Calculated properties

* Mn3Pt (P-4m2): r²SCAN logarithmic volume derivative of the magnetic moment 0.60, K 121 GPa; vs expt.: Mn3Pt (Pm-3m): bulk modulus = 111 GPa
* Ag3FeO4 (I-42m): r²SCAN+U logarithmic volume derivative of the magnetic moment 0.40, K 102 GPa
* Al3CoSc2 (P63/mmc): r²SCAN logarithmic volume derivative of the magnetic moment 4.65, K 108 GPa
* GdO3V (Pnma): r²SCAN+U logarithmic volume derivative of the magnetic moment 0.07, K 194 GPa
* FeGa12Ho4 (Im-3m): r²SCAN (remark: 4f moments left out) logarithmic volume derivative of the magnetic moment 1.20, K 85.5 GPa
* Zr5FeZn4 (P4/mmm): r²SCAN logarithmic volume derivative of the magnetic moment 2.53
* AuPdPt2 (R-3m): r²SCAN logarithmic volume derivative of the magnetic moment 1.91, K 215 GPa
* Al3Co3Ga (R-3m): r²SCAN logarithmic volume derivative of the magnetic moment 2.85, K 157 GPa
* CoGeNb (Pnma): r²SCAN logarithmic volume derivative of the magnetic moment 17.8, K 189 GPa
* V2FeSi (Ama2): r²SCAN logarithmic volume derivative of the magnetic moment 4.24, K 177 GPa
* Cu6GaO8 (Fm-3m): r²SCAN logarithmic volume derivative of the magnetic moment 0.57, K 155 GPa
* Mn2NbGa (Fm-3m): r²SCAN logarithmic volume derivative of the magnetic moment 1.03, K 114 GPa
* Hf2PdTi (P4/mmm): r²SCAN logarithmic volume derivative of the magnetic moment 2.10, K 125 GPa
* Co5Sc (P6/mmm): r²SCAN logarithmic volume derivative of the magnetic moment 0.65, K 162 GPa
* CrPd4Ag (Pmmm): r²SCAN logarithmic volume derivative of the magnetic moment 0.66, K 154 GPa
* Fe4SbZr (F-43m): r²SCAN logarithmic volume derivative of the magnetic moment 0.65, K 152 GPa
* CeAgSb2 (P4/nmm): r²SCAN+rVV10 logarithmic volume derivative of the magnetic moment 1.02, K 65.1 GPa
* CoFe5 (P4/mmm): r²SCAN logarithmic volume derivative of the magnetic moment 0.46, K 191 GPa
* Zr5Fe4Zn (P4/mmm): r²SCAN logarithmic volume derivative of the magnetic moment 2.74, K 120 GPa
* Ni4PtY (Cmmm): r²SCAN logarithmic volume derivative of the magnetic moment 1.40, K 173 GPa
* Co3Ga (Pmmn): r²SCAN logarithmic volume derivative of the magnetic moment 0.85, K 185 GPa
* FePt3Zn (C2/c): r²SCAN logarithmic volume derivative of the magnetic moment 0.39, K 211 GPa
* Ba2Fe3O8 (P-1): r²SCAN+U logarithmic volume derivative of the magnetic moment 0.22, K 87.4 GPa
* Mg5Sc4 (I4/mmm): r²SCAN logarithmic volume derivative of the magnetic moment 0.52, K 47.7 GPa
* CFe2Mo4 (Fd-3m): r²SCAN logarithmic volume derivative of the magnetic moment 1.55, K 258 GPa
* ordered MnNi2Ga0.5Al0.5 (P4/mmm): r²SCAN logarithmic volume derivative of the magnetic moment 0.45, K 167 GPa
* CrFe4Ir (F-43m): r²SCAN logarithmic volume derivative of the magnetic moment 0.77, K 175 GPa
* Al5Fe2Hf (I4/mmm): r²SCAN logarithmic volume derivative of the magnetic moment 0.92, K 124 GPa
* Ni4PtW (F-43m): r²SCAN logarithmic volume derivative of the magnetic moment 3.63, K 275 GPa
* Ag2Cr3NiSe8 (R-3m): r²SCAN logarithmic volume derivative of the magnetic moment 0.96, K 73.5 GPa
* LaMnOSe2 (C2/m): r²SCAN logarithmic volume derivative of the magnetic moment 0.48, K 86.0 GPa
* AuNPdSr2 (P4/mmm): r²SCAN logarithmic volume derivative of the magnetic moment 1.31, K 65.0 GPa